amorphous Ge–Sb–Te–Se (24 at.% Ge, 15 at.% Sb, 21 at.% Te and 40 at.% Se) was studied in r2SCAN+rVV10 (remark: a learned potential made the glass; this method failed its lab check; its conductivities tend to be low), where its κAF at 100 K equals 0.132 W m⁻¹ K⁻¹, its κAF at 150 K equals 0.139 W m⁻¹ K⁻¹, its κAF at 200 K equals 0.141 W m⁻¹ K⁻¹, its κAF at 250 K equals 0.143 W m⁻¹ K⁻¹, its κAF at 400 K equals 0.144 W m⁻¹ K⁻¹ and its κAF at 500 K equals 0.144 W m⁻¹ K⁻¹.
Within r2SCAN+rVV10, amorphous AlYKOx (Al:Y:K = 77:12:11) (remark: a learned potential made the glass; this method failed its lab check; its conductivities tend to be low) is found to have a κAF at 100 K of 0.456 W m⁻¹ K⁻¹, a κAF at 150 K of 0.679 W m⁻¹ K⁻¹, a κAF at 200 K of 0.844 W m⁻¹ K⁻¹, a κAF at 250 K of 0.965 W m⁻¹ K⁻¹, a κAF at 400 K of 1.17 W m⁻¹ K⁻¹ and a κAF at 500 K of 1.24 W m⁻¹ K⁻¹.
amorphous Ge0.75Nb0.18Bi0.07Ox was studied in r2SCAN+rVV10 (remark: a learned potential made the glass; the cells have voids; this method failed its lab check; its conductivities tend to be low), where its κAF at 100 K equals 0.315 W m⁻¹ K⁻¹, its κAF at 150 K equals 0.401 W m⁻¹ K⁻¹, its κAF at 200 K equals 0.455 W m⁻¹ K⁻¹, its κAF at 250 K equals 0.493 W m⁻¹ K⁻¹, its κAF at 400 K equals 0.558 W m⁻¹ K⁻¹ and its κAF at 500 K equals 0.581 W m⁻¹ K⁻¹.
Within r2SCAN+rVV10, amorphous Ge–Te–Se (15 at.% Ge, 10 at.% Te and 75 at.% Se) (remark: a learned potential made the glass; this method failed its lab check; its conductivities tend to be low) is found to have a κAF at 600 K of 0.129 W m⁻¹ K⁻¹.